According to r2SCAN meta-GGA, cubic Rb$_{2}$CdPuO$_{6}$ (Fm-3m, cubic) has a small-sphere absorption in water over the 400–700 nm range of 11 μm²/μm³ and a small-sphere absorption in water over the 700–1350 nm range of 7.8 μm²/μm³.
According to r2SCAN meta-GGA, monoclinic La$_{2}$Ru$_{2}$Ga$_{2}$C (C2/m, monoclinic) has a small-sphere absorption in water over the 400–700 nm range of 13 μm²/μm³ and a small-sphere absorption in water over the 700–1350 nm range of 5.6 μm²/μm³.
According to r2SCAN meta-GGA, Ba2Au3AlGe4 (P-4m2) has a small-sphere absorption in water over the 400–700 nm range of 16 μm²/μm³ and a small-sphere absorption in water over the 700–1350 nm range of 7.5 μm²/μm³.
At the r2SCAN meta-GGA level, Ta4Zn5 (I4/mmm) shows a small-sphere absorption in water over the 400–700 nm range of 13 μm²/μm³ and a small-sphere absorption in water over the 700–1350 nm range of 4.8 μm²/μm³.
According to r2SCAN meta-GGA, tetragonal YGa$_{5}$Al (P4/mmm, tetragonal) has a small-sphere absorption in water over the 400–700 nm range of 6.9 μm²/μm³ and a small-sphere absorption in water over the 700–1350 nm range of 2.2 μm²/μm³.
At the r2SCAN meta-GGA level, Sc3Hf4TaN8 (R-3m) shows a small-sphere absorption in water over the 400–700 nm range of 57 μm²/μm³ and a small-sphere absorption in water over the 700–1350 nm range of 1.5 μm²/μm³.
At the r2SCAN meta-GGA level, tetragonal Cu$_{2}$PtAl (I-4m2, tetragonal) shows a small-sphere absorption in water over the 400–700 nm range of 25 μm²/μm³ and a small-sphere absorption in water over the 700–1350 nm range of 3.5 μm²/μm³.
According to r2SCAN meta-GGA, CaTaB4 (P6/mmm) has a small-sphere absorption in water over the 400–700 nm range of 16 μm²/μm³ and a small-sphere absorption in water over the 700–1350 nm range of 4.2 μm²/μm³.
According to r2SCAN meta-GGA, cubic CrPtZn$_{2}$ (Fm-3m, cubic) has a small-sphere absorption in water over the 400–700 nm range of 15 μm²/μm³ and a small-sphere absorption in water over the 700–1350 nm range of 5.6 μm²/μm³.
At the r²SCAN+rVV10 level, hexagonal Pd$_{2}$PTe$_{2}$ (P6$_{3}$/mmc, hexagonal) shows a small-sphere absorption in water over the 400–700 nm range of 18 μm²/μm³ and a small-sphere absorption in water over the 700–1350 nm range of 3.2 μm²/μm³.
At the r2SCAN meta-GGA level, trigonal Eu$_{3}$Cu$_{2}$Zn$_{2}$P$_{4}$ (P-3m1, trigonal) shows a small-sphere absorption in water over the 400–700 nm range of 8.4 μm²/μm³ and a small-sphere absorption in water over the 700–1350 nm range of 3.4 μm²/μm³.
According to r2SCAN meta-GGA, tetragonal La$_{2}$RhIrGa (P4/nmm, tetragonal) has a small-sphere absorption in water over the 400–700 nm range of 14 μm²/μm³ and a small-sphere absorption in water over the 700–1350 nm range of 4.1 μm²/μm³.
At the r2SCAN meta-GGA level, Mo2C (Pnnm) shows a small-sphere absorption in water over the 400–700 nm range of 12 μm²/μm³ and a small-sphere absorption in water over the 700–1350 nm range of 4.2 μm²/μm³.
At the r2SCAN meta-GGA level, La4Au5Ge2 (P2/m) shows a small-sphere absorption in water over the 400–700 nm range of 20 μm²/μm³ and a small-sphere absorption in water over the 700–1350 nm range of 6.4 μm²/μm³.
According to r2SCAN meta-GGA, monoclinic SrLa$_{2}$Ni$_{4}$Ga$_{2}$ (C2/m, monoclinic) has a small-sphere absorption in water over the 400–700 nm range of 18 μm²/μm³ and a small-sphere absorption in water over the 700–1350 nm range of 5.7 μm²/μm³.
At the r2SCAN meta-GGA level, hexagonal Lu$_{5}$Si$_{3}$ (P6$_{3}$/mcm, hexagonal) shows a small-sphere absorption in water over the 400–700 nm range of 14 μm²/μm³ and a small-sphere absorption in water over the 700–1350 nm range of 4.7 μm²/μm³.
According to r2SCAN meta-GGA, tetragonal Zr$_{2}$CuIn (I4/mmm, tetragonal) has a small-sphere absorption in water over the 400–700 nm range of 15 μm²/μm³ and a small-sphere absorption in water over the 700–1350 nm range of 5.7 μm²/μm³.
At the r2SCAN meta-GGA level, trigonal Ba$_{6}$Ir$_{2}$Au (P-31m, trigonal) shows a small-sphere absorption in water over the 400–700 nm range of 23 μm²/μm³ and a small-sphere absorption in water over the 700–1350 nm range of 8.6 μm²/μm³.
At the r²SCAN+rVV10 level, tetragonal Sr$_{4}$Sb$_{2}$N (I4/mmm, tetragonal) shows a small-sphere absorption in water over the 400–700 nm range of 3.3 μm²/μm³ and a small-sphere absorption in water over the 700–1350 nm range of 13 μm²/μm³.
At the r2SCAN meta-GGA level, cubic MgIrBi (F-43m, cubic) shows a small-sphere absorption in water over the 400–700 nm range of 22 μm²/μm³ and a small-sphere absorption in water over the 700–1350 nm range of 6.8 μm²/μm³.
According to r2SCAN meta-GGA, hexagonal Zr$_{4}$InC$_{2}$S (P-6m2, hexagonal) has a small-sphere absorption in water over the 400–700 nm range of 16 μm²/μm³ and a small-sphere absorption in water over the 700–1350 nm range of 5.6 μm²/μm³.
According to r2SCAN meta-GGA, tetragonal Ba$_{2}$Pt$_{3}$AgIn$_{4}$ (P-4m2, tetragonal) has a small-sphere absorption in water over the 400–700 nm range of 27 μm²/μm³ and a small-sphere absorption in water over the 700–1350 nm range of 5.6 μm²/μm³.
According to r2SCAN meta-GGA, tetragonal Ti$_{2}$V$_{2}$Ru (I4/mmm, tetragonal) has a small-sphere absorption in water over the 400–700 nm range of 9.7 μm²/μm³ and a small-sphere absorption in water over the 700–1350 nm range of 4.5 μm²/μm³.
At the r2SCAN meta-GGA level, rhombohedral La$_{2}$Ni$_{3}$Rh (R-3m, rhombohedral) shows a small-sphere absorption in water over the 400–700 nm range of 11 μm²/μm³ and a small-sphere absorption in water over the 700–1350 nm range of 3.8 μm²/μm³.